At the a learned potential, harmonic, on a structure that the potential relaxed and DFT didn't level, Ca5MgP4 in P21/m shows a minimum optical mode frequency at Γ from a machine-learning force field (MLFF, imaginary modes negative) of 71 cm^-1, a highest Γ-point phonon frequency without LO-TO splitting (machine-learning potential) of 369 cm^-1, a lowest cell-doubling zone-boundary phonon frequency (MLIP, imaginary modes shown as negative) of 34 cm^-1, a largest imaginary phonon frequency from a machine-learning potential (given as negative, 0 if none) of 0 cm^-1, a MLIP maximum phonon frequency of 402 cm^-1 and an average phonon frequency from a machine-learning interatomic potential of 205 cm^-1.

According to SevenNet-0+D3(BJ) (machine-learned potential), a sheet of Sb2OTe2 in C2/m (1 layer) has an energy of cleavage of 0.43 J m⁻².

According to MACE-MPA-0 (machine-learned potential), ZrTaB2 in P4/mmm has a lowest optical phonon frequency at Γ (imaginary shown as negative) of 137.8 cm^-1.

According to rev-vdW-DF2, PtGeI6 in R-3 has a theoretical energy gap of 0.21 eV.